| crystal | symmetry | functional | refractive index at 589 nm (along b) | refractive index at 589 nm (nearly perpendicular to the bc plane) | refractive index at 589 nm (at 4° from c) |
|---|---|---|---|---|---|
| SmBiO4 | C2/c, No. 15 | r²SCAN shifted to the HSE06 gap | 2.34 | 2.34 | 2.43 |